DFT results

Q: What does HSE give for the (001) surface of C12H12CdI2N6 (P-1, triclinic) (terminated by H over CN, from the bulk band edges)?
A: The conduction band minimum below the vacuum level is 3.40 eV.

Task: estimate the r²SCAN result for AuZnAl intermetallic (Fddd, orthorhombic).
Answer: ε_1 at 633 nm -20 and dielectric loss factor ε″ at 633 nm wavelength 6.5

Q: What does HSE give for CaLaCoCu intermetallic (C2, monoclinic)?
A: The volume is 22.9 A^3/atom.

Task: estimate the HSE12 result for KN5O2Si (P21/c, monoclinic).
Answer: calculated electronic band gap 3.09 eV

Task: estimate the r2SCAN+rVV10 result for Ag3CuSi2Te6 (P1, triclinic).
Answer: density 5.82 g/cm3 and energy relative to the most stable decomposition products 30 meV atom⁻¹

Q: What does r²SCAN give for calcium palladium gold arsenide (Ca2Pd3AuAs4) (P-4m2, tetragonal)?
A: The bulk modulus B_0 is 98 GPa.

Q: What does r2SCAN+rVV10 give for Cl12InSbTl4 (P4/mmm, tetragonal)?
A: The energy above the ground-state hull is 0.0 meV atom⁻¹, the cohesive energy per atom is 2.94 eV/atom, the density is 5.06 g/cm3 and the DFT+SOC formation energy is -1.195 eV/atom.

Task: estimate the PBEsol+SOC result for the (100) surface of plutonium manganese silicide (PuMn2Si2) (I4/mmm, tetragonal) (5.7 Å film) (remark: doubtful: the run may have ended in a false, metastable or unconverged electronic or spin state).
Answer: D(E) averaged from about 0.2 eV below to about 0.2 eV above E_F 1.760 states/eV per atom

Task: estimate the r²SCAN result for CoNi4Pt intermetallic (Imma, orthorhombic).
Answer: magnetic moment per atom 0.87 μB/atom

Q: What does r²SCAN give for Ir5In3 intermetallic (Cmmm, orthorhombic)?
A: The average QTAIM atomic volume of Ir is 17.9 Å³ and the average QTAIM atomic volume of In is 13.1 Å³.

Q: What does r²SCAN give for Pd6CuIn3 intermetallic (P21/m, monoclinic)?
A: The Cu-site V_zz is 1.61 ×10²¹ V/m², the copper electric field gradient (EFG) asymmetry parameter is 0.48, the magnitude of e²qQ/h at the Cu site is 8.57 MHz and the maximum copper nuclear quadrupole resonance (NQR) frequency is 4.45 MHz.

Q: What does r²SCAN give for zirconium aluminum silicide (Zr2AlSi) (P21/m, monoclinic)?
A: The Al-site V_zz is 1.26 ×10²¹ V/m², the aluminum electric field gradient (EFG) asymmetry parameter is 0.62, the magnitude of e²qQ/h at the Al site is 4.45 MHz, the maximum aluminum nuclear quadrupole resonance (NQR) frequency is 1.25 MHz, the Si-site V_zz is 0.58 ×10²¹ V/m² and the silicon electric field gradient (EFG) asymmetry parameter is 0.46.

Task: estimate the r²SCAN result for Ni6CuGa intermetallic (P4/mmm, tetragonal).
Answer: ΔH_f -0.10 eV/atom

Task: estimate the r2SCAN+U+rVV10 result for Ti2I5Br (Amm2).
Answer: CBM effective mass 3.50 m_0

Q: What does HSE give for AlCa2NS2 (Cmc21, orthorhombic)?
A: The calculated electronic band gap is 4.05 eV.

Task: estimate the r²SCAN result for BaBr5ClPb2 (Cm, monoclinic) (remark: without LO-TO splitting).
Answer: highest optical phonon frequency at Γ 163 cm-1

Q: What does HSE give for B2CoCu2O6 (P21/c, monoclinic)?
A: The ε_inf is 3.58, the RI is 1.89, the double refraction is 0.236, the normal-incidence reflectance below the band gap is 0.095 and the optical polarizability is 12.1 Å³ per formula unit.

Q: What does r2SCAN+SOC give for Ca4IrRh3Ag2 intermetallic (Cm, monoclinic)?
A: The calculated electronic band gap is 0.00 eV.

Task: estimate the r²SCAN result for copper germanide (CuGe) (P63/mmc, hexagonal).
Answer: plasma frequency along the a axis 9.0 eV and ω_p (E ∥ c) 8.0 eV

Q: What does r2SCAN + SOC give for electron carriers in barium palladium titanium oxide (Ba2PdTiO6) (Fm-3m, cubic) (remark: The undoped crystal's own electrons and holes change the coefficient by 10 μV/K or more up to 10¹⁸ per cm³ at 600 K and up to 10¹⁹ at 900 K, and the second set's often at heavier doping and lower temperature too. Those values hang on the gap, and on giving electrons and holes the same relaxation time. r2SCAN usually makes a gap too narrow. HSE06 gives these bands a gap of 2.05 eV)?
A: The thermoelectric power at 300 K and a carrier density of 1e+18 cm⁻³ is -617 μV/K, the thermoelectric power at 300 K and a carrier density of 1e+19 cm⁻³ is -419 μV/K, the thermoelectric power at 300 K and a carrier density of 1e+20 cm⁻³ is -221 μV/K and the thermoelectric power at 300 K and a carrier density of 1e+21 cm⁻³ is -48 μV/K.

Q: What does PET-MAD-S 1.6 (machine-learned potential) give for ordered Sn0.5Si0.5N (P-6m2, hexagonal) (remark: doubtful: it includes the strain energy of another functional's geometry)?
A: The ΔH_f is 0.53 eV/atom.

Task: estimate the PBEsol+DMFT result for iron nickel germanide (FeNi2Ge) (Fm-3m, cubic).
Answer: largest screened d-shell local moment in the paramagnetic phase 2.477 μ_B and largest instantaneous d-electron local moment 2.678 μ_B

Task: estimate the r²SCAN result for In4Sn intermetallic (C2/m, monoclinic).
Answer: unscreened intraband plasma energy 9.23 eV, minimum unscreened plasma energy over polarizations 8.70 eV, first (lowest) plasmon energy 11.60 eV, LSPR quality factor −ε′/ε″ (λ = 633 nm) 2.2, solar energy absorption of an opaque layer 11 % and daylight transmission at 10 nm thickness 13 %

Q: What does r2SCAN shifted to the HSE06 gap give for AgBiZnF6 (P-31c)?
A: The n(E ⊥ c) at 589 nm is 1.69 and the n (E ∥ c, λ = 589 nm) is 1.64.